First-principles data

- BaSnO2 (space group P4mm): LDA cell volume 68.87 Å³, number of atoms in the cell 4
- Nb<sub>2</sub>PtAu (space group Cmmm): PBEsol volume of the unit cell 130.7 Å³, number of formula units Z 2
- Pd<sub>14</sub>InBi (space group P4/mmm): r2SCAN volume of the conventional unit cell (Z = 1) 251.4 Å³
- Pt<sub>3</sub>Ni<sub>3</sub>As<sub>2</sub> (space group P-4m2): RPBE volume of the unit cell 114.4 Å³, number of atoms in the cell 8